Calculated properties

[DFT-LDA] Ge2S3Te [P3m1]: unit cell volume = 121.9 Å³, number of formula units Z = 1
[GGA-PBEsol] K2Na2OCl2 [I4/mmm]: unit-cell volume = 361.8 Å³, number of atoms in the cell = 14
[r2SCAN+U] VP2O7 [P21/c]: volume of the conventional unit cell = 501.2 Å³, number of formula units Z = 4
[GGA-PBE] Rb3Ta2AsS11 [Cc]: unit cell volume = 1952 Å³, number of formula units Z = 4, volume per atom = 28.71 Å³
[PET-OMat-S (machine-learned potential)] Sr2La2NaLiS2Se4 [Amm2]: cell volume V = 650.9 Å³, number of atoms in the cell = 24, volume per atom = 27.12 Å³
[SevenNet-0 (machine-learned potential)] Ba5As2OSe [P4/mmm]: volume of the unit cell (Z = 1) = 322.8 Å³
[SevenNet-l3i5 (machine-learned potential)] half-Heusler LiMgAs: unit cell volume (Z = 4) = 239.7 Å³
[BEEF-vdW] TiTa2C2 [Immm]: unit cell volume = 128.1 Å³, number of atoms in the cell = 10
[r2SCAN+rVV10] WTaTe4 [Cmm2]: unit-cell volume = 324.0 Å³, number of atoms in the cell = 12, volume per atom = 27.00 Å³
[SevenNet-0 (machine-learned potential)] LaYSc2O6 [P4/mmm]: volume of the unit cell (Z = 1) = 133.0 Å³, volume per atom = 13.30 Å³
[MACE-MPA-0 (machine-learned potential)] Ti3Nb3Ir2 [R32]: unit-cell volume (hexagonal axes, Z = 3) = 393.0 Å³
[GGA-PBEsol] Hf3Co6B3SiGe2 [Fmm2] (remark: doubtful: it relaxed to a cell whose proportions differ from the given one's by over 8%): volume of the conventional unit cell = 702.6 Å³, number of atoms in the cell = 60
[GGA-PBEsol] Mn2PAs [Pmc21]: unit cell volume = 100.9 Å³, number of atoms in the cell = 8
[optB88-vdW] Y2ScAlS6 [R3]: unit cell volume (hexagonal axes, 30 atoms) = 650.6 Å³
[LC-ωPBE] RbK2ReO4 [I-4]: conventional cell volume (Z = 2) = 313.7 Å³
[r2SCAN+D3(BJ)] HfSn2S2Se4 [Cm]: unit cell volume = 452.2 Å³, number of formula units Z = 2